## In5SnSb2AsTe (P1)
PET-OMat-S+D3(BJ) (machine-learned potential) results
cell volume V: 341.8 Å³
number of formula units Z: 1
volume per atom: 34.18 Å³

## In6AlP7 (R3m)
DFT (r2SCAN) results
volume of the conventional unit cell (hexagonal axes, Z = 3): 1049 Å³

## Pd3AgBi (P21/m)
r²SCAN+rVV10 results
unit cell volume: 170.3 Å³
number of formula units Z: 2

## LiSr3YMg7N8 (P3m1)
DFT (r2SCAN) results
unit-cell volume (20 atoms): 276.0 Å³

## chalcopyrite CuInS2
DFT (r2SCAN) results
volume of the conventional unit cell (16 atoms): 339.3 Å³
volume per atom: 21.21 Å³

## ZrTiGe (I4/mmm)
DFT (r2SCAN) results
unit cell volume: 217.1 Å³
number of atoms in the cell: 12

## Zr4O5N2 (Cm)
r²SCAN+rVV10 results
conventional cell volume (Z = 2): 266.4 Å³

## WNb2SnS8 (C2/m)
DFT (PBEsol) results
unit-cell volume: 501.5 Å³
number of formula units Z: 2
volume per atom: 20.90 Å³

## Ge2Ga2Te5 (P-3m1)
DFT-LDA results
volume of the unit cell (9 atoms): 225.2 Å³
volume per atom: 25.02 Å³

## Rh3Sn2B (P6/mmm)
DFT (PBEsol) results
unit cell volume: 190.9 Å³
number of formula units Z: 2

## C5H4N2O2 (P21/m)
r²SCAN+D3(BJ) results
unit-cell volume: 247.3 Å³
number of formula units Z: 2

## Ge2Sb2S5 (Cm)
PET-MAD-S 1.6 (machine-learned potential) results
cell volume V: 450.8 Å³
number of formula units Z: 2
volume per atom: 25.05 Å³

## PdReS2Se2 (P3m1)
rev-vdW-DF2 results
unit-cell volume (Z = 1): 118.7 Å³

## Rb2CuNiCl6 (P-3m1)
MACE-MPA-0 (machine-learned potential) results
unit cell volume: 262.9 Å³
number of formula units Z: 1

## Ni5S8 (C2/m)
DFT (PBE) results
unit-cell volume (26 atoms): 403.9 Å³

## GeSiN2O (Cm)
DFT (PBEsol) results
unit cell volume (10 atoms): 129.1 Å³

## AlIn5P3As3 (Cm)
PET-OMat-S (machine-learned potential) results
unit cell volume: 646.4 Å³
number of formula units Z: 2
volume per atom: 26.93 Å³

## CaIrO4 (P21/c)
MACE-MPA-0 (machine-learned potential) results
cell volume (12 atoms): 148.0 Å³

## DyInTe2 (R-3m)
r²SCAN+rVV10 results
unit-cell volume (hexagonal axes): 396.4 Å³
number of formula units Z: 3

## C4H5F3O3 (P-1)
HSE06+D3 results
remark: doubtful: two programs disagree under rVV10
conventional cell volume (30 atoms): 289.7 Å³

## CrNb15O13 (P4/nmm)
DFT (r2SCAN) results
cell volume (Z = 2): 740.1 Å³

## Cr3Mn3Pt2 (P-6m2)
DFT (PBEsol) results
unit cell volume (8 atoms): 95.02 Å³

## Ac2SnI2 (R-3m)
DFT (r2SCAN) results
unit cell volume (hexagonal axes, 15 atoms): 691.2 Å³

## rhombohedral Sb (R-3m)
DFT-LDA results
volume of the conventional unit cell (hexagonal axes, 6 atoms): 173.3 Å³

## NaMg2AlSe4 (I-42m)
PET-OMat-S (machine-learned potential) results
cell volume V (16 atoms): 434.5 Å³

## W2MoReTe8 (Pm)
DFT-LDA results
volume of the unit cell: 295.9 Å³
number of atoms in the cell: 12

## ilmenite NaSbO3 (R-3)
DFT (PBEsol) results
unit cell volume (hexagonal axes): 394.9 Å³
number of formula units Z: 6
volume per atom: 13.16 Å³

## SrCa2Te3 (Immm)
vdW-DF3-opt2 results
unit cell volume: 397.1 Å³
number of formula units Z: 2

## ZrP2S7 (Fddd)
r²SCAN+rVV10 results
unit cell volume (Z = 16): 3830 Å³

## MnAu6Ga2 (C2/c)
DFT (r2SCAN) results
unit cell volume: 632.2 Å³
number of atoms in the cell: 36

## La2TiCoO6 (Fm-3m)
DFT (PBEsol) results
remark: doubtful
unit-cell volume (40 atoms): 455.7 Å³
volume per atom: 11.39 Å³

## Fe8Co2Ge (C2/m)
DFT (r2SCAN) results
volume of the unit cell (Z = 2): 256.1 Å³